Calculations on GaSb-I (biaxially strained by -1.2% in the (001) plane) with PET-OMAD-S (machine-learned potential) yield an energy relative to the unstrained cell of 1.863 meV/atom and a mean in-plane stress, positive in tension of -0.881 GPa.